{"formula": "Pb2ScUS6", "sg": "P21/c", "xc": "r²SCAN", "average partial charge on lead by Bader partitioning [e]": 1.16, "average partial charge on scandium by Bader partitioning [e]": 1.89, "average partial charge on uranium by Bader partitioning [e]": 2.19, "average partial charge on sulfur by Bader partitioning [e]": -1.07}
{"formula": "alpha-ferric oxide", "xc": "r²SCAN+U", "average partial charge on iron by Bader partitioning [e]": 1.91, "average partial charge on oxygen by Bader partitioning [e]": -1.27}
{"formula": "SrCu3O4", "sg": "Pm-3n", "xc": "r²SCAN+U", "average partial charge on strontium by Bader partitioning [e]": 1.57, "average partial charge on copper by Bader partitioning [e]": 1.03, "average partial charge on oxygen by Bader partitioning [e]": -1.17}
{"formula": "orthorhombic Sr2BiGaS5", "sg": "Cmc21, no. 36", "xc": "r²SCAN+rVV10", "average partial charge on strontium by Bader partitioning [e]": 1.55, "average partial charge on bismuth by Bader partitioning [e]": 1.35, "average partial charge on gallium by Bader partitioning [e]": 1.26, "average partial charge on sulfur by Bader partitioning [e]": -1.14}
{"formula": "trigonal Mg10ZnIn6", "sg": "P-31m, no. 162", "xc": "r²SCAN", "average partial charge on magnesium by Bader partitioning [e]": 1.44, "average partial charge on zinc by Bader partitioning [e]": -1.56, "average partial charge on indium by Bader partitioning [e]": -2.14}
{"formula": "tetragonal Ni12Sn3As", "sg": "P4/mmm, no. 123", "xc": "r²SCAN", "average partial charge on nickel by Bader partitioning [e]": -0.13, "average partial charge on tin by Bader partitioning [e]": 0.58, "average partial charge on arsenic by Bader partitioning [e]": -0.15}
{"formula": "rhombohedral BaPtAl2", "sg": "R-3m, no. 166", "xc": "r²SCAN", "average partial charge on barium by Bader partitioning [e]": 1.15, "average partial charge on platinum by Bader partitioning [e]": -3.84, "average partial charge on aluminum by Bader partitioning [e]": 1.34}
{"formula": "monoclinic NH4VP2O7", "sg": "P21/c, no. 14", "xc": "r²SCAN+U", "average partial charge on nitrogen by Bader partitioning [e]": -1.17, "average partial charge on hydrogen by Bader partitioning [e]": 0.50, "average partial charge on vanadium by Bader partitioning [e]": 2.08, "average partial charge on phosphorus by Bader partitioning [e]": 3.89, "average partial charge on oxygen by Bader partitioning [e]": -1.53}
{"formula": "tetragonal Pd2SeBr2", "sg": "I41/amd, no. 141", "xc": "r²SCAN+rVV10", "average partial charge on palladium by Bader partitioning [e]": 0.36, "average partial charge on selenium by Bader partitioning [e]": -0.16, "average partial charge on bromine by Bader partitioning [e]": -0.27}
{"formula": "tetragonal MoCrPt14", "sg": "P4/mmm, no. 123", "xc": "r²SCAN", "average partial charge on molybdenum by Bader partitioning [e]": 1.33, "average partial charge on chromium by Bader partitioning [e]": 1.22, "average partial charge on platinum by Bader partitioning [e]": -0.18}
{"formula": "tetragonal YPt2Ga2", "sg": "I4/mmm, no. 139", "xc": "r²SCAN", "average partial charge on yttrium by Bader partitioning [e]": 1.88, "average partial charge on platinum by Bader partitioning [e]": -1.51, "average partial charge on gallium by Bader partitioning [e]": 0.57}
{"formula": "monoclinic Ac2OS2", "sg": "P21/c, no. 14", "xc": "r²SCAN", "average partial charge on actinium by Bader partitioning [e]": 2.14, "average partial charge on oxygen by Bader partitioning [e]": -1.45, "average partial charge on sulfur by Bader partitioning [e]": -1.41}